First-principles data

According to DFT-PBEsol, palmierite-type strontium orthovanadate has a cell volume (hexagonal axes, Z = 3) of 538.2 Å³. According to rigid-ion Morse (force field), monoclinic O8 Si2 Sn1 Zr1 (space group Pm) has a unit cell volume of 124.4 Å³ and a number of atoms in the cell of 12. According to DFT-HSE06, orthorhombic praseodymium scandate (PrScO3) (space group Pnma) has a volume of the unit cell (20 atoms) of 261.8 Å³. According to TPSS, cubic In2 Mg1 Sr1 (space group Fm-3m) has a cell volume of 440.4 Å³ and a number of formula units Z of 4. At the r2SCANh level, Hg2Zn3S5 (space group C2) shows a cell volume (20 atoms) of 436.2 Å³. At the DFT-PBEsol level, beta-lead(II) fluoride shows a unit cell volume (Z = 4) of 205.2 Å³. At the r2SCAN+rVV10 level, tetragonal I1 La1 O4 Sb2 (space group P4/mmm) shows a cell volume (8 atoms) of 145.2 Å³. According to DFT-r2SCAN, tetragonal Ag1 V1 Zn2 (space group P4/mmm) has a volume of the conventional unit cell of 59.20 Å³ and a number of atoms in the cell of 4.